Simulation summary

hexagonal YW<sub>2</sub>B<sub>6</sub> in No. 191 by r2SCAN+rVV10 => volume of the unit cell (Z = 1) 86.05 Å³, volume per atom 9.561 Å³
monoclinic NbTi<sub>3</sub>Si<sub>4</sub> in No. 6 by optB88-vdW => unit cell volume (8 atoms) 121.0 Å³